Cs3RbSn4Bi4 (space group Cm)
functional: DFT-PBEsol
unit-cell volume (24 atoms): 999.7 Å³

ZnHfO3 (space group R3c)
functional: DFT-r2SCAN
remark: doubtful: two programs disagree under PBEsol
volume of the unit cell (hexagonal axes): 344.2 Å³
number of formula units Z: 6
volume per atom: 11.47 Å³

ordered Cs2Te1.5S1.5 (space group P21/m)
functional: r2SCAN+rVV10
unit cell volume: 748.4 Å³
number of atoms in the cell: 20

CsCo43Ni2 (space group P-31m)
functional: DFT-r2SCAN
cell volume: 555.7 Å³
number of atoms in the cell: 46

NaScBi2O6 (space group R3)
functional: DFT-PBEsol
cell volume V (hexagonal axes): 420.4 Å³
number of atoms in the cell: 30
volume per atom: 14.01 Å³

BiMn2O6 (space group P-31m)
functional: DFT-r2SCAN
volume of the unit cell: 100.1 Å³
number of atoms in the cell: 9
volume per atom: 11.12 Å³

VWIr2 (space group Imma)
functional: DFT-PBEsol
unit cell volume (Z = 4): 227.4 Å³
volume per atom: 14.21 Å³

CsAg (space group F-43m)
functional: DFT-PBE
unit-cell volume: 637.0 Å³
number of formula units Z: 4

ScOF (space group Pca21)
functional: DFT-r2SCAN
cell volume (12 atoms): 134.4 Å³
volume per atom: 11.20 Å³

Tl3Cu8S7 (space group Pmm2)
functional: DFT-r2SCAN
unit cell volume: 336.8 Å³
number of formula units Z: 1

Cu2MgHfSe4 (space group P-3m1)
functional: DFT-PBEsol
unit-cell volume: 184.0 Å³
number of formula units Z: 1

ZrO2 (space group P42/nmc)
functional: rigid-ion Morse (force field)
remark: doubtful
unit-cell volume: 66.03 Å³
number of atoms in the cell: 6

FeTi2Si2 (space group C2/m)
functional: PET-OMat-S (machine-learned potential)
cell volume V: 280.7 Å³
number of atoms in the cell: 20

Ba2NiIrO6 (space group Fm-3m)
functional: r2SCAN+U
unit cell volume: 522.8 Å³
number of formula units Z: 4

MgNiSi (space group Pnma)
functional: DFT-r2SCAN
unit cell volume (12 atoms): 168.7 Å³

Ca2Sb2Te5 (space group P-3m1)
functional: r2SCAN+rVV10
unit-cell volume: 294.0 Å³
number of formula units Z: 1

Hf3MoSi4 (space group Pm)
functional: MACE-MPA-0 (machine-learned potential)
unit-cell volume: 130.7 Å³
number of formula units Z: 1

ZnHfN2 (space group I-42d)
functional: PET-MAD-S 1.6 (machine-learned potential)
volume of the unit cell (Z = 4): 212.9 Å³
volume per atom: 13.31 Å³

Nb4Pt (space group C2/m)
functional: SG4
volume of the unit cell (10 atoms): 167.9 Å³
volume per atom: 16.79 Å³

TaNb2N3 (space group C2/m)
functional: DFT-r2SCAN
cell volume: 259.4 Å³
number of atoms in the cell: 24

GeSiN2O (space group Cm)
functional: CHGNet 0.3.0+D3(BJ) (machine-learned potential)
cell volume V: 251.3 Å³
number of atoms in the cell: 20

NaMnRuBr6 (space group P312)
functional: r2SCAN+U+rVV10
unit-cell volume: 244.3 Å³
number of atoms in the cell: 9

ferroelectric LiNbO3
functional: PW91
cell volume (hexagonal axes): 328.3 Å³
number of atoms in the cell: 30
volume per atom: 10.94 Å³

NiGe (space group Pm-3m)
functional: DFT (LDA)
unit cell volume (Z = 1): 24.27 Å³

Fe6BSi2 (space group P-62m)
functional: DFT-r2SCAN
unit cell volume: 96.34 Å³
number of atoms in the cell: 9

LaCuS2 (space group P-421m)
functional: MS1
unit cell volume: 186.2 Å³
number of atoms in the cell: 8

ZnSnO3 (space group C2/m)
functional: SevenNet-0 (machine-learned potential)
cell volume V: 254.9 Å³
number of formula units Z: 4

PbNb2O6 (space group C2/m)
functional: HSEsol
unit cell volume (18 atoms): 260.5 Å³

MgHfN2 (space group I41/amd)
functional: DFT-r2SCAN
unit cell volume (Z = 4): 178.4 Å³
volume per atom: 11.15 Å³

HfVGe (space group P4/nmm)
functional: DFT-r2SCAN
unit-cell volume: 98.37 Å³
number of atoms in the cell: 6

Ti3Mo4 (space group R-3m)
functional: DFT-r2SCAN
volume of the conventional unit cell (hexagonal axes, Z = 3): 331.8 Å³

Y3Ag4 (space group I4/mmm)
functional: DFT-r2SCAN
unit-cell volume (Z = 2): 322.4 Å³